We ran r2SCAN+rVV10 on Na₃YSb₂Te₆ (C2/m) and found that its n(Y 4d) per atom summed over filled states is 1.8, its n(Sb 5s) per atom summed over filled states is 2.0, its centroid of the occupied Sb 5s PDOS (E_VBM = 0) is -8.46 eV, its n(Sb 5p) per atom summed over filled states is 2.6, its n(Te 5s) per atom summed over filled states is 1.8 and its centroid of the occupied Te 5s PDOS (E_VBM = 0) is -10.63 eV.

When zirconium replacing yttrium (ZrY) in LaYTe₃ (Cmcm) (in the growth that favours it most) is calculated with r2SCAN+rVV10 with HSE06 band edges, the E_f(q = +1, EF = E_VBM) is -0.22 eV and the E_f(q = 0, EF = E_VBM) is 0.33 eV.

We ran r2SCAN+rVV10 on CsGaS₃ (P2₁/c) and found that its effective electron mass in the b direction is 1.6 m0, its electron effective mass along an axis tilted 5 degrees from [10−1] is 1.9 m0 and its electron effective mass along an axis tilted 5 degrees from [101] is 3.2 m0.

When Cs2PuCl5 (Pnma) is calculated with r2SCAN+U, the magnetization M is 0.62 μB/atom.

When TiMnFeGe (F-43m) is calculated with r2SCAN meta-GGA, the interband imaginary permittivity ε″ at 0.5 eV is 36, the interband imaginary permittivity ε″ at 0.75 eV is 37, the interband imaginary permittivity ε″ at 1 eV is 24, the interband imaginary permittivity ε″ at 1.25 eV is 17, the interband imaginary permittivity ε″ at 1.5 eV is 18 and the interband imaginary permittivity ε″ at 2 eV is 27.

We ran r2SCAN meta-GGA on CaAg₂In₂ (C2/m) and found that its bare Drude plasma energy is 5.46 eV, its lowest unscreened intraband plasma energy over electric-field directions is 4.95 eV, its energy of the lowest-lying plasmon is 10.17 eV, its plasmonic quality factor −ε1/ε2 at 633 nm is 0.42, its solar absorptivity of the opaque material is 34 % and its luminous transmittance of a 10 nm thick film is 26 %.

When PrRhSn (P-62m) is calculated with r2SCAN meta-GGA, the bulk elastic modulus is 105 GPa.

When CaLa2Pd4Al3 (P-4m2) is calculated with r2SCAN meta-GGA, the resistivity × MFP, worst axis is 39.0 ×10⁻¹⁶ Ω m².

When YAgS₂ (C2) is calculated with PET-OMAD-S (machine-learned potential), the VRH shear modulus G is 29.74 GPa, the isotropic Young's modulus in the Voigt–Reuss–Hill (VRH) scheme is 78.12 GPa, the νH is 0.314, the longitudinal sound velocity vl (polycrystalline) is 4.627 km/s, the isotropic aggregate VS is 2.412 km/s and the Debye temperature ΘD from the average sound velocity is 290.3 K.

When GdYAg₂Se₄ (Cmm2) is calculated with r2SCAN meta-GGA, the average QTAIM charge of Ag is 0.27 e, the average QTAIM charge of Gd is 1.88 e, the average QTAIM charge of Y is 1.98 e and the average QTAIM charge of Se is -1.10 e.

We ran r2SCAN meta-GGA on ScPd₄Sn (C2/m) and found that its bulk elastic modulus is 147 GPa.

When a vacant cadmium site (VCd) in Cd₃Te₂Se (Cc) (site 4a at 0.02 0.42 0.02) is calculated with HSE06 hybrid DFT (remark: further charges may be stable), the (2+/0) thermodynamic transition level above the valence band edge is 0.28 eV, the (2+/0) thermodynamic transition level below the conduction band edge is 1.19 eV, the (0/-) thermodynamic transition level above the valence band edge is 0.57 eV, the (0/-) thermodynamic transition level below the conduction band edge is 0.90 eV, the (-/2-) thermodynamic transition level above the valence band edge is 0.66 eV and the (-/2-) thermodynamic transition level below the conduction band edge is 0.80 eV.

We ran r2SCAN + SOC on tetragonal indium(II) telluride (I4/mcm) (remark: The undoped crystal's own electrons and holes change the coefficient by 10 μV/K or more up to 10¹⁹ per cm³ at 300 K, up to 10²⁰ at 600 K and up to 10²⁰ at 900 K, and the second set's often at heavier doping and lower temperature too. Those values, of which some even have their sign reversed, hang on the overlap, and on giving electrons and holes the same relaxation time. r2SCAN can close a real gap. HSE06 gives these bands a gap of 0.15 eV) and found that its intrinsic carrier density at 300 K is 1.2e+19 per cm³, its intrinsic carrier density at 600 K is 2.8e+19 per cm³ and its intrinsic carrier density at 900 K is 5.2e+19 per cm³.

We ran r2SCAN+U and HSE06 on LuFe₂O₄ (Pm) (remark: signs depend on the cell's orientation) and found that its piezoelectric strain coefficient d31 is -1.1 pC/N, its piezoelectric strain coefficient d32 is 1.2 pC/N, its piezoelectric strain coefficient d33 is -0.6 pC/N and its piezoelectric strain coefficient d35 is -0.6 pC/N.

We ran r2SCAN+rVV10 on Mo₈Cr (I4/mmm) (-2% biaxial strain in the (001) plane) and found that its atomic volume is 14.7 A^3/atom.

When La4SiSeS2 (P2/m) is calculated with r2SCAN meta-GGA, the e-ph coupling constant is 0.276 and the average distance an electron travels between collisions at 300 K is 8.673 nm.

When Na vacancy in Na3Tm2InSe6 (C2/m) (site 4g at 0 0.33 0) is calculated with DD-RSH-CAM (remark: further charges may be stable; 4f levels left out), the (+/-) thermodynamic transition level above the valence band edge is 0.44 eV and the (+/-) thermodynamic transition level below the conduction band edge is 2.23 eV.

When the hexagonal BaNiO₃ (11-20)/tetragonal HgCdTe₂ (100) [zincblende (110)] heterojunction is calculated with r2SCAN+rVV10 with HSE06 band edges, the valence band lineup (BaNiO₃ measured from HgCdTe₂) is -2.05 eV and the conduction band lineup (BaNiO₃ measured from HgCdTe₂) is 0.71 eV.

We ran r2SCAN+rVV10 on PuBrF₆ (C2/m) and found that its hull distance is 133 meV/atom, its atomisation energy per atom is 3.94 eV atom⁻¹, its theoretical density is 5.28 g/cm³ and its SOC-corrected formation energy is -2.676 eV atom⁻¹.

When Ba₂LaAg₃O₆ (P4/mmm) is calculated with r2SCAN meta-GGA, the CIELAB lightness L* is 37, the CIE 1976 a* coordinate is 8, the b* coordinate in CIELAB colour space is -12 and the chroma in the CIE L*a*b* colour space is 14.

When NaCa₄AlSn₃Te₄O₂₄ (P312) is calculated with r2SCAN+U, scaled to measurement, the r²SCAN+U emission energy Eem of Mn²⁺ is 2.44 eV.

When Cr2NiIr (P4/mmm) is calculated with r2SCAN meta-GGA, the interband imaginary permittivity ε″ at 3 eV is 28 and the interband imaginary permittivity ε″ at 5 eV is 7.2.

When Ca3ZnGa (Cmcm) is calculated with r2SCAN meta-GGA, the average QTAIM charge of Ca is 1.21 e, the average QTAIM charge of Zn is -1.64 e and the average QTAIM charge of Ga is -2.00 e.

When Ba5Si2N6 (P212121) is calculated with r2SCAN meta-GGA, the me* (DOS) is 0.85 m0, the conduction-band effective DOS at 300 K is 2e+19 per cm³, the energy separation to the next conduction band is 0.08 eV, the hole effective mass is 5.5 m0, the hole density-of-states effective mass is 8.8 m0 and the NV (300 K) is 6.5e+20 per cm³.